Calculated properties

Q: What does r2SCAN give for the 151Eu Mössbauer spectrum of EuZnGeS4 [Fddd]?
A: The average Mössbauer isomer shift (IS) referenced to EuF3 is -12.0 mm/s.

Q: What does r2SCAN give for the 151Eu Mössbauer spectrum of Eu2TiO5 [Pnma]?
A: The average Mössbauer isomer shift (IS) referenced to EuF3 is 1.1 mm/s.